Simulation summary

Crystal & Space group & Functional & Reflectivity at 450 nm [%] & Reflectivity at 550 nm [%] & Reflectivity at 633 nm [%] & Reflectivity at 650 nm [%] \\
\hline
Mg-Zr-Au compound MgZrAu & P6₃/mmc & r²SCAN & 52 & 51 & 52 & 52 \\
strontium rhodium gallium germanide SrRhGa₄Ge₂ & P4/mmm & r²SCAN & 51 & 56 & 57 & 58 \\
ordered Hf₀.₅Ti₀.₅Mn & P4/mmm & r²SCAN & 39 & 39 & 42 & 43 \\
tantalum sulfide Ta₂S & Pbcm & r²SCAN & 49 & 52 & 53 & 54 \\
La-Pt-Ga-Bi compound La₂Pt₄Ga₃Bi & P4̄m2 & r²SCAN & 42 & 52 & 61 & 63 \\
Pt₉Si₂Sb & P4/mmm & r²SCAN & 60 & 62 & 57 & 55 \\
Ba2Pt2Ga & C2/c & r²SCAN & 42 & 53 & 55 & 55 \\
Cr-Mn-Ir-Al compound CrMnIrAl & F4̄3m & r²SCAN & 38 & 51 & 53 & 53 \\
YScO2 & R-3m & r²SCAN & 33 & 52 & 48 & 46 \\
Ta-Mo compound Ta₇Mo & Cmmm & r²SCAN & 46 & 44 & 48 & 50 \\
Ta₂BP & P6₃/mmc & r²SCAN & 45 & 45 & 50 & 51 \\
Zr-Au-Al compound Zr₃Au₂Al & P4/mmm & r²SCAN & 44 & 55 & 60 & 59 \\
Mg-Ag-Ga compound MgAg₂Ga₈ & C2/m & r²SCAN & 73 & 71 & 72 & 72 \\
La-Mg-Sn compound LaMgSn & P6₃/mmc & r²SCAN & 50 & 42 & 46 & 47 \\
Pd8Ge2Sb & C2/m & r²SCAN & 48 & 55 & 56 & 57 \\
Mg-In-Sn compound MgIn₂Sn₆ & C2/m & r²SCAN & 59 & 49 & 46 & 46 \\